DFT results

Formula  Symmetry  Method  Result
double perovskite TiMgLa2O6  -  MS2  formation energy -3.40 eV per atom
Au2Ca4Ge  R-3m  DFT-r2SCAN  formation energy -0.71 eV per atom
Ta2NiZn2O8  C2/c  r²SCAN+U  hole mass (at 17° from c) 2.8 m_e; hole mass (along b) 3.0 m_e; hole mass (at 17° from the normal to the bc plane) 4.3 m_e
Sc6Si  P-3m1  DFT-r2SCAN  density 3.02 g/cm³; energy above competing phases 217 meV/atom; cohesive energy 4.21 eV/atom; states at Fermi level 0.67 per eV per atom
RhCoFe4  C2/m  DFT-r2SCAN  elastic constant (C46) 0.5 GPa
ZnKRbH4  Cmcm  DFT-HSE06  theoretical least direct gap 4.49 eV; theoretical band gap with spin-orbit coupling 4.30 eV
Fe3MnBi4O12  P1  r²SCAN+U  bulk modulus 67 GPa
B2 TiCo  Pm-3m  DFT-r2SCAN  rms displacement along one axis at 298 K (Ti) 0.065 Å; rms displacement along one axis at 298 K (Co) 0.070 Å